At the HSE06 level, Se replacing N (Se_N) in amorphous SiNO (atomic ratio Si:N:O = 40:40:20) (remark: this method missed its lab check in oxides; a learned potential made the glass; only 3 of 6 sites gave a value) shows a site-to-site standard deviation of the vertical transition level (+2 → +1) relative to the valence band maximum of 1.34 eV and a site-to-site standard deviation of the vertical transition level (0 → +1) relative to the valence band maximum of 0.59 eV. According to HSE06, Al replacing Sn (Al_Sn) in amorphous SnO (atomic ratio Sn:O = 33.3:66.7) (remark: this method missed its lab check; a learned potential made the glass; often inside a band) has a site-to-site standard deviation of the vertical transition level (0 → -1) relative to the valence band maximum of 0.16 eV. According to HSE06, Y replacing Si (Y_Si) in amorphous SiO (atomic ratio Si:O = 33.3:66.7) (remark: this method missed its lab check; a learned potential made the glass; HSE06 spreads holes too much in silica) has a site-to-site standard deviation of the vertical transition level (0 → -1) relative to the valence band maximum of 0.34 eV and a site-to-site standard deviation of the vertical transition level (-1 → 0) relative to the valence band maximum of 0.28 eV. At the HSE06 level, C in an interstitial position (Cᵢ) in amorphous SrTiO (atomic ratio Sr:Ti:O = 20:20:60) (remark: this method missed its lab check; a learned potential made the glass; only 3 of 6 sites gave a value) shows a site-to-site standard deviation of the vertical transition level (+3 → +2) relative to the valence band maximum of 0.20 eV and a site-to-site standard deviation of the vertical transition level (0 → -1) relative to the valence band maximum of 0.03 eV. At the HSE06 level, a Si-on-O antisite defect (Si_O) in amorphous LaSiO (atomic ratio La:Si:O = 18.2:18.2:63.6) (remark: this method missed its lab check; a learned potential made the glass; often inside a band) shows a site-to-site standard deviation of the vertical transition level (0 → -1) relative to the valence band maximum of 0.16 eV. According to HSE06, C replacing O (C_O) in amorphous ZnSnO (atomic ratio Zn:Sn:O = 20:20:60) (remark: this method missed its lab check; a learned potential made the glass) has a site-to-site standard deviation of the vertical transition level (0 → +1) relative to the valence band maximum of 0.30 eV and a site-to-site standard deviation of the vertical transition level (-2 → -1) relative to the valence band maximum of 0.23 eV. At the HSE06 level, Si replacing Al (Si_Al) in amorphous AlHfO (atomic ratio Al:Hf:O = 25:12.5:62.5) (remark: this method missed its lab check; a learned potential made the glass; only 3 of 6 sites gave a value) shows a site-to-site standard deviation of the vertical transition level (0 → +1) relative to the valence band maximum of 1.14 eV.